{"compound": "cubic niobium nitride", "method": "PBEsol", "cell volume [Å³]": 83.94, "number of formula units Z": 4}